1. InSiPS2 (space group Cc): r²SCAN+rVV10 unit cell volume (20 atoms) 455.4 Å³
2. tetragonal Ba1 F1 Na1 Se1 (space group P4/nmm, No. 129): r2SCAN volume of the conventional unit cell 193.5 Å³, number of formula units Z 2, volume per atom 24.18 Å³